We ran DFT-r2SCAN on Ba6PdAg5 (space group Cmmm) and found that its bulk modulus is 28 GPa.